First-principles data

r2SCAN+rVV10 run on La2BiN (P4/nmm, No. 129) finished: quadrupole coupling size (N) = 0.680 MHz, highest NQR line (N) = 0.510 MHz
r²SCAN run on SrScSn (P4/nmm) finished: quadrupole coupling size (Sc) = 5.13 MHz, highest NQR line (Sc) = 1.10 MHz, field gradient Vzz (Sn) = 3.74 ×10²¹ V/m², field gradient's asymmetry (Sn) = 0.00
r2SCAN+U run on NaSrVF6 (P312, No. 149) finished: quadrupole coupling size (Sr) = 8.61 MHz, highest NQR line (Sr) = 1.44 MHz, field gradient Vzz (V) = 8.72 ×10²¹ V/m², field gradient's asymmetry (V) = 0.00, quadrupole coupling size (V) = 11.0 MHz, highest NQR line (V) = 2.35 MHz
r²SCAN run on ZrNb2Co9 (R-3m, No. 166) finished: quadrupole coupling size (Nb) = 41.8 MHz, highest NQR line (Nb) = 6.97 MHz
r²SCAN run on YRh2Zn (P4/mmm, No. 123) finished: quadrupole coupling size (Zn) = 3.69 MHz, highest NQR line (Zn) = 1.11 MHz
r2SCAN+U run on Rb2MnU3O12 (R-3m, No. 166) finished: quadrupole coupling size (Mn) = 3.53 MHz, highest NQR line (Mn) = 1.06 MHz
r2SCAN+rVV10 run on TlCu2Br2Cl (Cmcm) finished: quadrupole coupling size (Cl) = 6.92 MHz, highest NQR line (Cl) = 3.47 MHz
r²SCAN run on Ti3NiO (Cmcm, No. 63) finished: quadrupole coupling size (O) = 0.610 MHz, highest NQR line (O) = 0.169 MHz
r²SCAN run on MnNi7Bi2As2 (I4/mmm, No. 139) finished: quadrupole coupling size (Bi) = 211 MHz, highest NQR line (Bi) = 35.2 MHz, field gradient Vzz (As) = -6.88 ×10²¹ V/m², field gradient's asymmetry (As) = 0.00, quadrupole coupling size (As) = 51.7 MHz, highest NQR line (As) = 25.9 MHz
r²SCAN run on CaAlIO6 (P-31c, No. 163) finished: quadrupole coupling size (Al) = 1.91 MHz, highest NQR line (Al) = 0.572 MHz, field gradient Vzz (I) = 1.57 ×10²¹ V/m², field gradient's asymmetry (I) = 0.00, quadrupole coupling size (I) = 26.1 MHz, highest NQR line (I) = 7.83 MHz
r²SCAN run on NiPt8Ga2 (C2/m, No. 12) finished: quadrupole coupling size (Ga) = 23.1 MHz, highest NQR line (Ga) = 11.9 MHz
r²SCAN run on MgTaF6 (C2/m, No. 12) finished: quadrupole coupling size (Ta) = 1074 MHz, highest NQR line (Ta) = 230 MHz
r²SCAN run on Ti6O (P-31m) finished: quadrupole coupling size (O) = 0.191 MHz, highest NQR line (O) = 0.057 MHz
r²SCAN run on MnFe6Co2 (C2/m, No. 12) finished: quadrupole coupling size (Co) = 14.1 MHz, highest NQR line (Co) = 2.98 MHz
r²SCAN run on Zr4RuCu (Cmmm, No. 65) finished: quadrupole coupling size (Cu) = 14.2 MHz, highest NQR line (Cu) = 7.10 MHz
r2SCAN+U run on CuCrO2 (R-3m) finished: quadrupole coupling size (Cr) = 5.36 MHz, highest NQR line (Cr) = 2.72 MHz, field gradient Vzz (O) = 2.71 ×10²¹ V/m², field gradient's asymmetry (O) = 0.07, quadrupole coupling size (O) = 1.67 MHz, highest NQR line (O) = 0.502 MHz
r²SCAN run on Ce2MgGe2 (P4/mbm, No. 127) finished: quadrupole coupling size (Ge) = 48.0 MHz, highest NQR line (Ge) = 7.46 MHz
r2SCAN+rVV10 run on CsScGeBr6 (P312) finished: quadrupole coupling size (Sc) = 0.981 MHz, highest NQR line (Sc) = 0.210 MHz, field gradient Vzz (Ge) = -0.162 ×10²¹ V/m², field gradient's asymmetry (Ge) = 0.00, quadrupole coupling size (Ge) = 0.767 MHz, highest NQR line (Ge) = 0.128 MHz
r²SCAN run on CeAsOSe2 (P2_1/m, No. 11) finished: quadrupole coupling size (O) = 0.500 MHz, highest NQR line (O) = 0.142 MHz
r²SCAN run on LiMnRuO6 (C2, No. 5) finished: quadrupole coupling size (Mn) = 5.28 MHz, highest NQR line (Mn) = 1.51 MHz, field gradient Vzz (Ru) = 8.05 ×10²¹ V/m², field gradient's asymmetry (Ru) = 0.92, quadrupole coupling size (Ru) = 89.6 MHz, highest NQR line (Ru) = 24.0 MHz
r2SCAN+rVV10 run on NH4SbCl6 (C2/c, No. 15) finished: quadrupole coupling size (Sb) = 21.6 MHz, highest NQR line (Sb) = 6.45 MHz
r²SCAN run on Nb2GaAl (P2_1/m, No. 11) finished: quadrupole coupling size (Al) = 2.24 MHz, highest NQR line (Al) = 0.639 MHz
r2SCAN+rVV10 run on Na4Bi3VSe8 (R-3m, No. 166) finished: quadrupole coupling size (V) = 1.40 MHz, highest NQR line (V) = 0.283 MHz
r²SCAN run on SrZn2Ga6 (P4/mmm, No. 123) finished: quadrupole coupling size (Zn) = 11.3 MHz, highest NQR line (Zn) = 3.39 MHz